| Compound | Space group | Functional | Result |
|---|---|---|---|
| InPbBi | P6<sub>3</sub>mc, no. 186 | r2SCAN+rVV10 | unit cell volume (Z = 2) 179.8 Å³ |
| Si<sub>3</sub>Ge<sub>3</sub>N<sub>8</sub> | Pm, no. 6 | PBE | conventional cell volume 163.0 Å³; number of formula units Z 1 |
| BaFe2ZrO6 | P4/mmm | PBEsol | unit cell volume (10 atoms) 106.8 Å³; volume per atom 10.68 Å³ |
| MgCo<sub>6</sub>P<sub>4</sub> | P-6m2, no. 187 | PBEsol | volume of the unit cell 121.1 Å³; number of formula units Z 1 |
| VWIr<sub>2</sub> | Imma, no. 74 | HSE06 | unit cell volume 227.2 Å³; number of formula units Z 4 |
| FeCoNiAu3 | Pm | PBEsol | unit cell volume (Z = 1) 84.14 Å³ |
| Si<sub>2</sub>GeSn | P-4m2, no. 115 | PBEsol | unit-cell volume 95.99 Å³; number of formula units Z 1; volume per atom 24.00 Å³ |
| Sr<sub>2</sub>ZnAsBi | P2<sub>1</sub>/m, no. 11 | r2SCAN | volume of the conventional unit cell 321.7 Å³; number of atoms in the cell 10; volume per atom 32.17 Å³ |